Compound, Symmetry, Method, Frequency of the most intense IR-active phonon [cm⁻¹], Integrated IR intensity (strongest peak) [km/mol], IR intensity summed over all modes [km/mol], "ωLO,max [cm⁻¹]"
Y3AuO6, "P-1, no. 2", r²SCAN, 331, 1396, 7765, 686
Mg6VO8, "Fm-3m, no. 225", r2SCAN+U and HSE06, 406, 5421, 10102, 737
RbCd(CO3)F, "P-6c2, no. 188", r²SCAN, 1436, 2806, 3661, 1522
AgIn5Te8, P-42m, r2SCAN+rVV10 and r2SCAN, 171, 469, 1780, 191
Ga2Te5, C2/m, r2SCAN+rVV10 and r2SCAN, 64, 717, 1581, 244
Li3CeSb2, P-3m1, r2SCAN and HSE06, 192, 1064, 2432, 375
Sr4CaS5, "I4/mmm, no. 139", r2SCAN+rVV10 and r2SCAN, 205, 1419, 3670, 322
SrCaAs2, "P-62m, no. 189", r2SCAN+rVV10 and r2SCAN, 200, 259, 773, 237
Ag2MgTiS4, "I-4, no. 82", r²SCAN, 407, 1597, 3294, 450
BiVO4, "C2, no. 5", r²SCAN, 727, 1829, 6824, 922
CaYCuTe2S, "Cmcm, no. 63", r²SCAN, 228, 420, 2049, 273
KCuSe, P63/mmc, r²SCAN, 189, 192, 308, 211
Li2SeO4, "R-3, no. 148", r²SCAN, 874, 476, 2951, 945
Mg2RuO4, "P4122, no. 91", r2SCAN and PBEsol+U, 424, 1883, 9899, 919
SrNiO3, P63mc, r2SCAN+U, 498, 1495, 2673, 686
Cu2CdGeSe2S2, Fmm2, r²SCAN, 338, 328, 1497, 356